Computed values

When PdGaSn [F-43m] is calculated with r²SCAN, the cell volume V is 239.0 Å³ and the number of atoms in the cell is 12. We ran r²SCAN on Ba2IrRhBi2F2 [P-4m2] and found that its cell volume V (Z = 1) is 188.3 Å³. When AsNbO4 [Cmc21] is calculated with GGA-PBEsol, the cell volume V is 312.6 Å³, the number of formula units Z is 4 and the volume per atom is 13.03 Å³. When SrZnAsF [R-3m] is calculated with r²SCAN+rVV10, the cell volume V (hexagonal axes) is 475.9 Å³ and the number of atoms in the cell is 24. We ran PET-OMat-S (machine-learned potential) on TiPt2Al [P4/mmm] and found that its cell volume V (4 atoms) is 60.23 Å³. We ran r²SCAN on YTi2Co2 [I4/mmm] and found that its cell volume V (Z = 2) is 167.4 Å³. When FePt2Ni [P3m1] is calculated with PET-OMat-S (machine-learned potential), the cell volume V (4 atoms) is 55.09 Å³. When TiTaMo2 [P4/mmm] is calculated with revPBE, the cell volume V (4 atoms) is 66.49 Å³. We ran GGA-PBEsol on Zr6N5 [C2/m] and found that its cell volume V (22 atoms) is 284.2 Å³ and its volume per atom is 12.92 Å³. We ran r²SCAN+D3(BJ) on AuGaS2 [I-42m] and found that its cell volume V is 371.3 Å³ and its number of formula units Z is 4. When Sn4SiGe3 [Pmm2] is calculated with PET-MAD-S 1.6 (machine-learned potential), the cell volume V is 227.3 Å³ and the number of atoms in the cell is 8. We ran PET-OMat-S (machine-learned potential) on NdCo2Ge2 [I4/mmm] (remark: not the ground state) and found that its cell volume V (10 atoms) is 166.6 Å³ and its volume per atom is 16.66 Å³. We ran GGA-PBEsol on IrSTe [Cm] and found that its cell volume V is 360.9 Å³, its number of formula units Z is 6 and its volume per atom is 20.05 Å³. We ran r²SCAN on PdNi2AuIn6 [Pm] and found that its cell volume V (10 atoms) is 194.1 Å³. When Ba4PbTi3O12 [Im-3m] is calculated with r²SCAN, the cell volume V is 537.2 Å³ and the number of atoms in the cell is 40. When K2O6BrCl [R3m] is calculated with DFT-LDA, the cell volume V (hexagonal axes, 30 atoms) is 451.0 Å³. We ran r²SCAN on potassium scandium tungstate [P-3m1] and found that its cell volume V (Z = 1) is 209.2 Å³. When Na8AuHg2 [C2/m] is calculated with r²SCAN, the cell volume V is 617.8 Å³ and the number of atoms in the cell is 22. We ran r²SCAN on Dy4Si3S12 [P21/c] and found that its cell volume V is 1743 Å³, its number of atoms in the cell is 76 and its volume per atom is 22.93 Å³. We ran r²SCAN on Hf2ZrSnN [Cmcm] and found that its cell volume V is 355.8 Å³, its number of formula units Z is 4 and its volume per atom is 17.79 Å³. When HfSnO4 [P21/c] is calculated with r²SCAN, the cell volume V is 147.6 Å³ and the number of formula units Z is 2. When CsGeSbI6 [P312] is calculated with r²SCAN+D3(BJ), the cell volume V is 440.1 Å³, the number of formula units Z is 1 and the volume per atom is 48.90 Å³. When Cs2CdV2O6Cl2 [Cm] is calculated with r²SCAN, the cell volume V is 550.4 Å³ and the number of formula units Z is 2. We ran GGA-PBEsol on Nb3Cu2 [I4/mmm] and found that its cell volume V is 153.0 Å³, its number of atoms in the cell is 10 and its volume per atom is 15.30 Å³. We ran PBE+U on Li3Co4SbO8 [C2/m] and found that its cell volume V (32 atoms) is 315.2 Å³ and its volume per atom is 9.850 Å³. We ran MS0 on SnCuGe [F-43m] and found that its cell volume V (12 atoms) is 229.5 Å³. We ran PET-OMat-S (machine-learned potential) on NiAgRu2 [I4/mmm] and found that its cell volume V is 111.4 Å³ and its number of atoms in the cell is 8. We ran r²SCAN+U on BaLaCuFeO5 [P4mm] and found that its cell volume V is 122.0 Å³ and its number of atoms in the cell is 9. We ran WC on HfOsIrAl [F-43m] and found that its cell volume V (Z = 4) is 245.5 Å³. When CsCl-type CsBr [Pm-3m] is calculated with r²SCAN, the cell volume V (Z = 1) is 80.86 Å³. When chromium(II) diphosphate [C2/m] is calculated with r²SCAN+U, the cell volume V (Z = 2) is 258.3 Å³. When ZrFe2Ir4Pt [I4/mmm] is calculated with r²SCAN, the cell volume V is 232.6 Å³ and the number of formula units Z is 2.